First-principles data

Formula  Space group  Theory  Result
Cu1 H4 Pd3  Pbam  r²SCAN  unit cell volume 138.7 Å³; number of formula units Z 2; volume per atom 8.670 Å³
F4 In1 Na1  R-3m  GGA-PBE  conventional cell volume (hexagonal axes) 241.2 Å³; number of formula units Z 3
Cu1 Ni1  Pnma  MEAM (force field)  cell volume (Z = 8) 181.6 Å³
Ag2 S2 Se2 Sn1 Zn1  P1  r²SCAN+rVV10  cell volume 193.4 Å³; number of formula units Z 1; volume per atom 24.18 Å³
Li3 N1  Cmcm  HSE  volume of the conventional unit cell 133.0 Å³; number of atoms in the cell 16
Al1 As2 In5 P4  P3m1  r²SCAN  conventional cell volume (Z = 1) 308.5 Å³
Cd1 Ge2 Na2 Se6  Cc  AM05  conventional cell volume 1244 Å³; number of formula units Z 4
C1 N4 Ta3 Zr2  P3m1  GGA-PBEsol  unit cell volume (Z = 1) 113.2 Å³